First-principles data

compound	space group	functional	result
TaSrKSe4	P21/m, No. 11	r²SCAN+rVV10	V_zz at the K nucleus -0.41 ×10²¹ V/m²; K quadrupolar asymmetry parameter η_Q 0.25; absolute value of the nuclear quadrupole coupling constant of potassium 0.591 MHz; highest-frequency K NQR line 0.299 MHz; V_zz at the Sr nucleus 3.75 ×10²¹ V/m²; Sr quadrupolar asymmetry parameter η_Q 0.49
ThNI	P4/nmm	r²SCAN+rVV10	V_zz at the Th nucleus 35.6 ×10²¹ V/m²; Th quadrupolar asymmetry parameter η_Q 0.00; absolute value of the nuclear quadrupole coupling constant of thorium 2678 MHz; highest-frequency Th NQR line 803 MHz; V_zz at the N nucleus 0.71 ×10²¹ V/m²; N quadrupolar asymmetry parameter η_Q 0.00
Zn3PtZr	P21/m, No. 11	r²SCAN	V_zz at the Zr nucleus 5.12 ×10²¹ V/m²; Zr quadrupolar asymmetry parameter η_Q 0.65; absolute value of the nuclear quadrupole coupling constant of zirconium 21.8 MHz; highest-frequency Zr NQR line 6.11 MHz
SnSr2F8	Cm, No. 8	r²SCAN	V_zz at the Sr nucleus -6.90 ×10²¹ V/m²; Sr quadrupolar asymmetry parameter η_Q 0.39; absolute value of the nuclear quadrupole coupling constant of strontium 50.9 MHz; highest-frequency Sr NQR line 8.37 MHz; V_zz at the Sn nucleus 12.7 ×10²¹ V/m²; Sn quadrupolar asymmetry parameter η_Q 0.10
Mg3YCa2	P4/mmm, No. 123	r²SCAN	V_zz at the Ca nucleus -0.50 ×10²¹ V/m²; Ca quadrupolar asymmetry parameter η_Q 0.00; absolute value of the nuclear quadrupole coupling constant of calcium 0.495 MHz; highest-frequency Ca NQR line 0.106 MHz; V_zz at the Y nucleus 2.56 ×10²¹ V/m²; Y quadrupolar asymmetry parameter η_Q 0.00
CrSiS3	R-3, No. 148	r²SCAN+rVV10	V_zz at the S nucleus 8.68 ×10²¹ V/m²; S quadrupolar asymmetry parameter η_Q 0.45; absolute value of the nuclear quadrupole coupling constant of sulfur 14.6 MHz; highest-frequency S NQR line 7.53 MHz
RhSrLiF6	P312, No. 149	r²SCAN	V_zz at the Li nucleus -0.016 ×10²¹ V/m²; Li quadrupolar asymmetry parameter η_Q 0.00; absolute value of the nuclear quadrupole coupling constant of lithium 0.016 MHz; highest-frequency Li NQR line 0.008 MHz; V_zz at the Sr nucleus -5.07 ×10²¹ V/m²; Sr quadrupolar asymmetry parameter η_Q 0.00
CeScBr5	P21/m	r²SCAN+rVV10	V_zz at the Sc nucleus 1.19 ×10²¹ V/m²; Sc quadrupolar asymmetry parameter η_Q 0.33; absolute value of the nuclear quadrupole coupling constant of scandium 6.35 MHz; highest-frequency Sc NQR line 1.35 MHz
Y4SiTe3	Cmmm, No. 65	r²SCAN+rVV10	V_zz at the Si nucleus 0.33 ×10²¹ V/m²; Si quadrupolar asymmetry parameter η_Q 0.31
Al2CuPtY	I4mm, No. 107	r²SCAN	V_zz at the Al nucleus 0.97 ×10²¹ V/m²; Al quadrupolar asymmetry parameter η_Q 0.47; absolute value of the nuclear quadrupole coupling constant of aluminum 3.42 MHz; highest-frequency Al NQR line 0.988 MHz
C12H14CdCl4N2	P21/c, No. 14	r²SCAN+rVV10	V_zz at the N nucleus 2.47 ×10²¹ V/m²; N quadrupolar asymmetry parameter η_Q 0.05; absolute value of the nuclear quadrupole coupling constant of nitrogen 1.22 MHz; highest-frequency N NQR line 0.932 MHz; V_zz at the Cd nucleus -5.05 ×10²¹ V/m²; Cd quadrupolar asymmetry parameter η_Q 0.18
Ta2CuBa3O9	C2/m, No. 12	r²SCAN+U	V_zz at the Cu nucleus -21.2 ×10²¹ V/m²; Cu quadrupolar asymmetry parameter η_Q 0.01; absolute value of the nuclear quadrupole coupling constant of copper 113 MHz; highest-frequency Cu NQR line 56.5 MHz; V_zz at the Ta nucleus 3.06 ×10²¹ V/m²; Ta quadrupolar asymmetry parameter η_Q 0.58
Sr2Li3C6O6N6F	P63/m, No. 176	r²SCAN	V_zz at the F nucleus 0.71 ×10²¹ V/m²; F quadrupolar asymmetry parameter η_Q 0.00
ZnCdMg2Se4	I-42m, No. 121	r²SCAN+rVV10	V_zz at the Mg nucleus 0.017 ×10²¹ V/m²; Mg quadrupolar asymmetry parameter η_Q 0.00; absolute value of the nuclear quadrupole coupling constant of magnesium 0.080 MHz; highest-frequency Mg NQR line 0.024 MHz; V_zz at the Cd nucleus 1.86 ×10²¹ V/m²; Cd quadrupolar asymmetry parameter η_Q 0.00
Ca2MnO4	Pbam	r²SCAN+U	V_zz at the Ca nucleus -4.34 ×10²¹ V/m²; Ca quadrupolar asymmetry parameter η_Q 0.55; absolute value of the nuclear quadrupole coupling constant of calcium 4.28 MHz; highest-frequency Ca NQR line 0.888 MHz; V_zz at the Mn nucleus -9.26 ×10²¹ V/m²; Mn quadrupolar asymmetry parameter η_Q 0.33
Al2Ca5Ge2N8	Pbcn, No. 60	r²SCAN	V_zz at the Al nucleus 2.78 ×10²¹ V/m²; Al quadrupolar asymmetry parameter η_Q 0.67; absolute value of the nuclear quadrupole coupling constant of aluminum 9.85 MHz; highest-frequency Al NQR line 2.75 MHz; V_zz at the Ge nucleus 11.1 ×10²¹ V/m²; Ge quadrupolar asymmetry parameter η_Q 0.76
BiNa2K4Sb	P-6m2, No. 187	r²SCAN+rVV10	V_zz at the Bi nucleus 3.07 ×10²¹ V/m²; Bi quadrupolar asymmetry parameter η_Q 0.00; absolute value of the nuclear quadrupole coupling constant of bismuth 31.4 MHz; highest-frequency Bi NQR line 5.23 MHz; V_zz at the Sb nucleus -0.012 ×10²¹ V/m²; Sb quadrupolar asymmetry parameter η_Q 0.00
InLaBa2Te5	Cmc21, No. 36	r²SCAN+rVV10	V_zz at the La nucleus 1.66 ×10²¹ V/m²; La quadrupolar asymmetry parameter η_Q 0.31; absolute value of the nuclear quadrupole coupling constant of lanthanum 8.25 MHz; highest-frequency La NQR line 1.75 MHz; V_zz at the In nucleus -7.26 ×10²¹ V/m²; In quadrupolar asymmetry parameter η_Q 0.94
In4NiSr	Cmcm, No. 63	r²SCAN	V_zz at the Sr nucleus 3.36 ×10²¹ V/m²; Sr quadrupolar asymmetry parameter η_Q 0.35; absolute value of the nuclear quadrupole coupling constant of strontium 24.8 MHz; highest-frequency Sr NQR line 4.09 MHz; V_zz at the Ni nucleus -1.14 ×10²¹ V/m²; Ni quadrupolar asymmetry parameter η_Q 0.19
Sc2SnN	R-3m	r²SCAN	V_zz at the N nucleus 0.16 ×10²¹ V/m²; N quadrupolar asymmetry parameter η_Q 0.00; absolute value of the nuclear quadrupole coupling constant of nitrogen 0.077 MHz; highest-frequency N NQR line 0.058 MHz
AmCrBa2O6	Fm-3m, No. 225	r²SCAN+U	V_zz at the Ba nucleus 0.00 ×10²¹ V/m²; V_zz at the Cr nucleus 0.00 ×10²¹ V/m²; V_zz at the Am nucleus 0.00 ×10²¹ V/m²; V_zz at the O nucleus 5.87 ×10²¹ V/m²; O quadrupolar asymmetry parameter η_Q 0.00; absolute value of the nuclear quadrupole coupling constant of oxygen 3.64 MHz
LuI3	R-3, No. 148	r²SCAN+rVV10	V_zz at the Lu nucleus -0.86 ×10²¹ V/m²; Lu quadrupolar asymmetry parameter η_Q 0.00; absolute value of the nuclear quadrupole coupling constant of lutetium 72.6 MHz; highest-frequency Lu NQR line 15.6 MHz; V_zz at the I nucleus -18.4 ×10²¹ V/m²; I quadrupolar asymmetry parameter η_Q 0.14
MnNiTlSe3	P21/m, No. 11	r²SCAN	V_zz at the Mn nucleus 0.61 ×10²¹ V/m²; Mn quadrupolar asymmetry parameter η_Q 0.52; absolute value of the nuclear quadrupole coupling constant of manganese 4.89 MHz; highest-frequency Mn NQR line 1.40 MHz
ThAsSe	P4/nmm	r²SCAN	V_zz at the Th nucleus -7.60 ×10²¹ V/m²; Th quadrupolar asymmetry parameter η_Q 0.00; absolute value of the nuclear quadrupole coupling constant of thorium 572 MHz; highest-frequency Th NQR line 172 MHz; V_zz at the As nucleus -20.2 ×10²¹ V/m²; As quadrupolar asymmetry parameter η_Q 0.00
ScMn6P4	P-6m2	r²SCAN	V_zz at the Sc nucleus -0.85 ×10²¹ V/m²; Sc quadrupolar asymmetry parameter η_Q 0.94; absolute value of the nuclear quadrupole coupling constant of scandium 4.55 MHz; highest-frequency Sc NQR line 0.881 MHz
ZnCu8	I4/mmm, No. 139	r²SCAN	V_zz at the Zn nucleus -0.10 ×10²¹ V/m²; Zn quadrupolar asymmetry parameter η_Q 0.00; absolute value of the nuclear quadrupole coupling constant of zinc 0.296 MHz; highest-frequency Zn NQR line 0.089 MHz
TaInSr2O6	I4/m, No. 87	r²SCAN	V_zz at the Sr nucleus -6.69 ×10²¹ V/m²; Sr quadrupolar asymmetry parameter η_Q 0.00; absolute value of the nuclear quadrupole coupling constant of strontium 49.4 MHz; highest-frequency Sr NQR line 8.23 MHz; V_zz at the In nucleus 0.30 ×10²¹ V/m²; In quadrupolar asymmetry parameter η_Q 0.00
Sn2Pd3Te2	P21/c, No. 14	r²SCAN	V_zz at the Sn nucleus 23.1 ×10²¹ V/m²; Sn quadrupolar asymmetry parameter η_Q 0.33; V_zz at the Te nucleus -13.2 ×10²¹ V/m²; Te quadrupolar asymmetry parameter η_Q 0.59
Fe8MnLa3	R3m, No. 160	r²SCAN	V_zz at the Mn nucleus -0.43 ×10²¹ V/m²; Mn quadrupolar asymmetry parameter η_Q 0.00; absolute value of the nuclear quadrupole coupling constant of manganese 3.39 MHz; highest-frequency Mn NQR line 1.02 MHz
Ga2ZnTi	P4/mmm, No. 123	r²SCAN	V_zz at the Ti nucleus 0.46 ×10²¹ V/m²; Ti quadrupolar asymmetry parameter η_Q 0.00; absolute value of the nuclear quadrupole coupling constant of titanium 2.75 MHz; highest-frequency Ti NQR line 0.589 MHz; V_zz at the Zn nucleus 4.31 ×10²¹ V/m²; Zn quadrupolar asymmetry parameter η_Q 0.00
OsRb2O2F4	C2/m, No. 12	r²SCAN	V_zz at the Rb nucleus -1.46 ×10²¹ V/m²; Rb quadrupolar asymmetry parameter η_Q 0.41; absolute value of the nuclear quadrupole coupling constant of rubidium 4.71 MHz; highest-frequency Rb NQR line 2.42 MHz; V_zz at the O nucleus -7.58 ×10²¹ V/m²; O quadrupolar asymmetry parameter η_Q 0.03
La2Rh4PdAs3	P-4m2	r²SCAN	V_zz at the La nucleus 3.27 ×10²¹ V/m²; La quadrupolar asymmetry parameter η_Q 0.29; absolute value of the nuclear quadrupole coupling constant of lanthanum 16.3 MHz; highest-frequency La NQR line 3.46 MHz